[r²SCAN+U+rVV10] Li₇CdMn₆Se₇Br₇ in P3, trigonal: volume of the unit cell (Z = 1) = 716.8 Å³, volume per atom = 25.60 Å³
[r²SCAN+SOC] Pb5HgS6 in P-6m2: volume of the unit cell (Z = 1) = 373.6 Å³, volume per atom = 31.13 Å³
[r2SCAN] ScHf₃Ti₅ in P-62m, hexagonal: unit cell volume (9 atoms) = 176.7 Å³, volume per atom = 19.63 Å³
[MEAM (force field)] PdNi₇ in R-3m, rhombohedral: unit cell volume (hexagonal axes, Z = 3) = 277.6 Å³
[PET-OMat-S (machine-learned potential)] Cs₃Rb₃ZnHg₂Te₃ in Imm2, orthorhombic: cell volume V (Z = 2) = 1068 Å³
[r²SCAN+D3(BJ)] ReSSe in Cm, monoclinic: unit cell volume (Z = 4) = 230.0 Å³
[PBEsol] beta-quartz GeO₂: unit-cell volume (Z = 3) = 150.5 Å³
[PET-OMAD-S (machine-learned potential)] Ga₃N₂P in Cmc2₁, orthorhombic: cell volume V (Z = 4) = 330.7 Å³
[MS0] Pt₃Ni₂Au in P4/mmm, tetragonal (remark: doubtful): volume of the conventional unit cell (6 atoms) = 82.81 Å³
[PET-MAD-S 1.6 (machine-learned potential)] Cu₂GeSTe₂ in P3m1, trigonal: cell volume (6 atoms) = 119.6 Å³, volume per atom = 19.94 Å³
[PBEsol] GeBiSbS₄ in I-4m2, tetragonal: unit cell volume (Z = 2) = 323.3 Å³
[r2SCAN] TaFeIr₂ in P4/mmm, tetragonal: cell volume (4 atoms) = 57.68 Å³
[N12] BaZn in Cmcm, orthorhombic: unit cell volume = 276.5 Å³, number of atoms in the cell = 8
[PET-MAD-S 1.6 (machine-learned potential)] In2ClBr in Amm2: cell volume = 247.2 Å³, number of formula units Z = 2
[r2SCAN] NaAuSe2 in C2/m: volume of the conventional unit cell = 208.4 Å³, number of formula units Z = 2, volume per atom = 26.04 Å³
[r2SCAN] Ba₂ZnAg₃Sn₄ in P-4m2, tetragonal: cell volume V = 265.6 Å³, number of formula units Z = 1, volume per atom = 26.56 Å³